With r2SCAN with HSE06 band edges, we obtain for an oxygen vacancy (VO) in Ca2SiB2O7 (P-42_1m, No. 113) (site 8f at 0.08 0.18 0.81, in the growth that favours it most) (remark: further charges may be stable) an energy of defect formation with the Fermi level at the gap centre of 1.66 eV.
With r2SCAN with HSE06 band edges, we obtain for a fluorine substitutional on oxygen (FO) in NaPO3 (P-1, No. 2) (site 2i at 0.13 0.73 0.51, in the growth that favours it most) an energy of defect formation with the Fermi level at the gap centre of 0.97 eV.
With r2SCAN+rVV10 with HSE06 band edges, we obtain for a native selenium interstitial (Se_i) in ordered Mg0.25Hg0.75Se (P-43m, No. 215) (in the growth that favours it most) (remark: further charges may be stable) an energy of defect formation with the Fermi level at the gap centre of 1.30 eV.
Calculations on an arsenic substitutional on tellurium (AsTe) in BaTe2 (I4/mcm, No. 140) (in the growth that favours it most) with r2SCAN+rVV10 with HSE06 band edges yield an energy of defect formation with the Fermi level at the gap centre of 1.08 eV.
With r2SCAN with HSE06 band edges, we obtain for F on O's site in BaBiSbO6 (P-31c) (in equilibrium with the phases into which the crystal would decompose) (remark: further charges may be stable) an energy of defect formation with the Fermi level at the gap centre of 0.63 eV.
With r2SCAN with HSE06 band edges, we obtain for an aluminum substitutional on germanium (AlGe) in γ-Ge3N4 (site 16d at 0.5 0.5 0.5, in equilibrium with the phases into which the crystal would decompose) (remark: further charges may be stable) an energy of defect formation with the Fermi level at the gap centre of 0.63 eV.
With r2SCAN with HSE06 band edges, we obtain for a samarium substitutional on neodymium (SmNd) in Nd(SO4)(OH) (P2_1/c, No. 14) (in the growth that favours it most) (remark: further charges may be stable) an energy of defect formation with the Fermi level at the gap centre of 0.06 eV.
With r2SCAN+rVV10 with HSE06 band edges, we obtain for a mercury antisite on the magnesium site (HgMg) in ordered Mg0.75Hg0.25Te (P-43m, No. 215) (in the growth that favours it most) an energy of defect formation with the Fermi level at the gap centre of 0.03 eV.
Calculations on a magnesium antisite on the uranium site (MgU) in double perovskite Sr2MgUO6 (in the growth that favours it most) with r2SCAN with HSE06 band edges yield an energy of defect formation with the Fermi level at the gap centre of 4.65 eV.
With r2SCAN+rVV10 with HSE06 band edges, we obtain for a barium vacancy (VBa) in BaAgScSe3 (P2_1/m, No. 11) (in the growth that favours it most) an energy of defect formation with the Fermi level at the gap centre of 0.34 eV.
With r2SCAN with HSE06 band edges, we obtain for an oxygen vacancy (VO) in thortveitite-type In2Si2O7 (site 2c at 0 0 0.5, in the growth that favours it most) (remark: further charges may be stable) an energy of defect formation with the Fermi level at the gap centre of -0.33 eV.